Task: estimate the r2SCAN with HSE06 band edges result for an Al substitutional on Ti in TiBaO3 (C2221) (4a site at (0.03, 0, 0)).
Answer: transition level below conduction band (+1/-1) 3.07 eV

Task: estimate the r2SCAN with HSE06 band edges result for Li on Cd's site in Cd3ZnO4 (Pmn21) (site 4b at 0.25 0.33 0.5).
Answer: transition level below conduction band (+1/0) 1.23 eV, transition level above valence band (0/-1) 0.18 eV and transition level below conduction band (0/-1) 1.12 eV

Q: What does r2SCAN+rVV10 with HSE06 band edges give for a Li substitutional on Sn in SnO (Pmn21) (remark: further charges may be stable)?
A: The transition level below conduction band (+1/-1) is 1.99 eV.

Q: What does DFT-HSE06 give for the H interstitial in GaAg2BO4 (I-4)?
A: The transition level below conduction band (+1/0) is 0.04 eV.

Task: estimate the DFT-HSE06 result for Si vacancy in diopside (CaMgSi2O6) (C2/c).
Answer: transition level below conduction band (+2/+1) 6.75 eV, transition level above valence band (+1/0) 2.05 eV, transition level below conduction band (+1/0) 4.96 eV, transition level above valence band (0/-1) 2.30 eV and transition level below conduction band (0/-1) 4.71 eV

Task: estimate the r2SCAN with HSE06 band edges result for a Cr substitutional on Zn in ZnCd2O3 (Imm2) (remark: further charges may be stable; Its formation energy is below zero at every Fermi level, so either the crystal takes up this defect in bulk, or a competing phase that would limit it isn't listed).
Answer: transition level below conduction band (+3/+2) 0.95 eV

Q: What does r2SCAN with HSE06 band edges give for Ba on Dy's site in Ba2DySbO6 (Fm-3m) (remark: further charges may be stable; 4f levels left out)?
A: The transition level below conduction band (+1/-1) is 5.15 eV.

Q: What does r2SCAN with HSE06 band edges give for antisite Ba on the Sr sublattice in SrBa2O3 (Immm)?
A: The transition level below conduction band (+1/0) is 3.49 eV.

Q: What does r2SCAN with HSE06 band edges give for a C substitutional on N in Hf2N2S (P-3m1) (remark: further charges may be stable)?
A: The transition level below conduction band (+2/0) is 1.51 eV, the transition level above valence band (0/-1) is 0.41 eV and the transition level below conduction band (0/-1) is 1.35 eV.